First-principles data

## tetragonal Rb₂HgO₂(001) grown on cubic Ge(100)
r2SCAN+rVV10 with HSE06 band edges results
valence-band offset (film minus the substrate): -0.534 eV
conduction-band offset (film minus the substrate): 2.19 eV

## Cu₃O₁₂Os₂Ti₂ (space group Pn3̄, cubic)
r2SCAN+U results
density: 7.13 g/cm³
decomposition energy ΔEd (compound minus competing phases): -4 meV/atom

## Ca₄O₆Pd (space group R3̄c, rhombohedral)
r2SCAN meta-GGA results
E_form: -2.54 eV/atom

## GeTa₅ (space group Cmmm, orthorhombic)
HSE06 hybrid DFT results
softest optical mode frequency at q = 0 (negative if unstable): 50.77 1/cm

## beta-NaFeO2-type CdGeN₂, absolute temperature 600 K
r2SCAN meta-GGA results
frequency ω at which the normalized cumulative κL reaches 50%: 50 1/cm
frequency ω at which the normalized cumulative κL reaches 90%: 108 1/cm

## VGa (space group Cmcm)
CHGNet 0.3.0 (machine-learned potential) results
softest optical mode frequency at q = 0 (negative if unstable): 49.06 1/cm

## YTi2Pt2In3 (space group Amm2)
r2SCAN meta-GGA results
electric field gradient Vzz at Y: -7.31 ×10²¹ V/m²
asymmetry parameter η of the Y EFG tensor: 0.89
electric field gradient Vzz at Ti: 2.77 ×10²¹ V/m²
asymmetry parameter η of the Ti EFG tensor: 0.56
abs(CQ) for Ti: 16.5 MHz
highest Ti NQR frequency: 3.43 MHz

## AlBeGaTe₄ (space group I4̄, tetragonal)
HSE06 hybrid DFT results
computed Eg: 1.74 eV

## Cr₂O₇Sc₂ (space group C2/m, monoclinic)
r2SCAN+U results
me*[010]: 2.3 m_e
electron effective mass at 2° from c*: 5.6 m_e
effective mass mn* for electrons 2° away from the a axis: 11 m_e

## BaBAsS4 (space group Pnma), (100) surface, ending in S over BAs, 2 S and S, from the bulk band edges
HSE06 hybrid DFT results
surface ionization potential: 7.16 eV

## K3MnBr5 (space group I4/mcm)
r2SCAN+U+rVV10 shifted to the HSE06 gap results
direct absorption onset at α = 1 μm⁻¹: 4.93 eV
computed excess of the optical onset over the energy gap: 0.20 eV
direct absorption onset at α = 10 μm⁻¹: 5.06 eV
direct optical absorption coefficient α at λ = 589 nm: 0.00 per μm
ideal solar conversion efficiency of a 0.5 micron thick PV cell without phonon-assisted absorption: 0.0 %

## B₂CNi₂Tb(101) surface (space group I4/mmm, tetragonal), terminated by a half layer of Tb over Ni
r2SCAN meta-GGA results
surface formation energy: 2.14 J/m²

## La3Zn4Si2 (space group C2/m)
r2SCAN meta-GGA results
shear modulus of elasticity: 40.1 GPa
modulus of elasticity: 101 GPa
Poisson's ratio: 0.26
density: 5.92 g/cm³
K: 69.5 GPa
elastic anisotropy (universal index): 0.90

## R-3m SnSb2Te4(0001) on C2/c ZrMo2O8(20-1)
r2SCAN+rVV10 with HSE06 band edges results
valence-band offset (film minus the substrate): 3.78 eV
conduction-band offset (film minus the substrate): -0.33 eV

## Hf2Co3Ni (space group R-3m)
r2SCAN + spin-orbit coupling results
magnetic anisotropy constant K: -2.22 MJ/m³
magnetocrystalline anisotropy (MCA): -0.38 meV per magnetic atom
net spin magnetization: 0.46 T

## a-Co₅₉B₃₅Sc₆
r2SCAN meta-GGA results
remark: a learned potential made the glass
density: 7.265 g/cm³
formation energy: -0.117 eV/atom

## AlGa₂N₄Sc (space group P2/m, monoclinic), cell parameters taken from ScIn₂AlN₄
TPSSh results
computed lowest direct bandgap: 1.668 eV

## S₁₉Sm₁₀ (space group P4₂/n, tetragonal)
r2SCAN meta-GGA results
electron mass m* in the basal (ab) plane: 0.33 m_e
electron effective mass me* along the c direction: 0.65 m_e

## CrF₆FrZn (space group Imma, orthorhombic)
r2SCAN+U results
E_hull: 0.0 meV/atom
density: 5.37 g/cm³
spin-orbit-corrected formation energy per atom: -2.964 eV/atom

## O₆SbYZr (space group P3̄1m, trigonal)
DFT (PBEsol) results
mean atomic volume: 13.4 Å^3/atom

## AlTe (space group Fm3̄m, cubic), cell parameters taken from GaTe
rVV10 results
DOS within ~0.2 eV of EF: 0.492 states/eV per atom
average Fermi velocity: 9.010 10⁵ m/s

## AuNb₃ (space group P4/mmm, tetragonal), Cd_Au, 1 of 8 replaced
r2SCAN+SOC results
remark: doubtful: it includes the strain energy of another functional's geometry
energy of substitution: 0.84 eV

## Ia-3 Gd2O3(110) on Ia-3 Pr2O3(110)
r2SCAN+rVV10 results
interfacial work of separation: 2.64 J/m²
closest atomic contact across the interface: 2.28 Å
interface dipole potential step ΔV: 0.55 eV

## In₂SSe₂ (space group Imm2, orthorhombic)
PBEsol+D3 results
mean atomic volume: 26.5 Å^3/atom

## CoMn₃Ni₁₂ (space group P4/mmm, tetragonal)
r2SCAN + spin-orbit coupling results
Co orbital moment for magnetization along the c axis: 0.075 μB
μ_orb of Co (spins ∥ a): 0.075 μB

## AgCsFe₂I₈ (space group P3̄, trigonal)
r2SCAN+U+rVV10 results
electron mass m* in the basal (ab) plane: 12 m_e
electron effective mass me* along the c direction: 6.8 m_e

## HfIrTa (space group Pmmn, orthorhombic)
r2SCAN meta-GGA results
reflectivity for light of wavelength 450 nm: 49 %
reflectivity for light of wavelength 550 nm: 54 %
reflectivity for light of wavelength 633 nm: 56 %
reflectivity for light of wavelength 650 nm: 57 %

## AlBNbTi₂ (space group P4/mmm, tetragonal)
HSEsol results
computed Eg: 0.00 eV

## CuNiSe₄ (space group P2₁/c, monoclinic)
r2SCAN meta-GGA results
E_form: -0.23 eV/atom

## TlCaErBr6 (space group P-31c)
HSE06 hybrid DFT results
remark: 4f levels left out
computed Eg: 4.64 eV

## As₄Ba₄Zr (space group P4₂/nmc, tetragonal)
r2SCAN+rVV10 results
maximum phonon frequency: 269 1/cm
highest LO phonon frequency at Γ: 269 1/cm
average phonon frequency: 111 1/cm
TD derived from the average phonon frequency: 212 K
largest phonon DOS gap: 70 1/cm
energy of zero-point lattice vibrations: 20.6 meV/atom

## BaTl3 (space group Cmcm)
r2SCAN meta-GGA results
mean atomic volume: 33.0 Å^3/atom